First-principles data

r2SCAN predicts that Pt [Fm-3m] has a unit-cell volume of 61.34 Å³ and a number of atoms in the cell of 4. r2SCAN gives MoSnZr [I4/mmm] a unit-cell volume of 245.0 Å³ and a number of formula units Z of 4. vdW-DF3-opt2 predicts that TiF2 [R3m] has a unit-cell volume (hexagonal axes) of 103.5 Å³ and a number of formula units Z of 3. r2SCAN predicts that Au4Ba3Sr4 [Immm] has a unit-cell volume (22 atoms) of 805.2 Å³. PBEsol gives zincblende HgS a unit-cell volume of 204.2 Å³ and a number of atoms in the cell of 8. PET-OMat-S+D3(BJ) (machine-learned potential) gives Ag3K2LiO8V2 [P-4] a unit-cell volume of 235.5 Å³ and a number of atoms in the cell of 16. r2SCAN predicts that Al2MgSe4 [I-42m] has a unit-cell volume of 353.2 Å³ and a number of formula units Z of 2. MACE-MPA-0 (machine-learned potential) gives Nb2TaVC4 [R-3m] a unit-cell volume (hexagonal axes) of 259.7 Å³ and a number of formula units Z of 3. r2SCAN predicts that GePtTh [F-43m] has a unit-cell volume (Z = 4) of 290.4 Å³. PET-OMat-S (machine-learned potential) gives wurtzite InN a unit-cell volume of 64.34 Å³, a number of atoms in the cell of 4 and a volume per atom of 16.09 Å³. PET-OMAD-S (machine-learned potential) gives Y2Sc2BN5 [I4/mmm] a unit-cell volume (Z = 2) of 240.2 Å³ and a volume per atom of 12.01 Å³. PBEsol gives OPb [P213] a unit-cell volume of 152.1 Å³, a number of formula units Z of 4 and a volume per atom of 19.01 Å³. MACE-MPA-0 (machine-learned potential) predicts that HgSSeZn [Pmm2] has a unit-cell volume (4 atoms) of 100.8 Å³. PET-OMAD-S (machine-learned potential) predicts that Ag2Li7Mg5Ni4 [Cm] has a unit-cell volume of 533.3 Å³, a number of atoms in the cell of 36 and a volume per atom of 14.81 Å³. r²SCAN+rVV10 predicts that As2CaMg2 [P-3m1] has a unit-cell volume of 115.3 Å³ and a number of atoms in the cell of 5. PBEsol gives Cr5GaV6 [Immm] a unit-cell volume (24 atoms) of 292.2 Å³.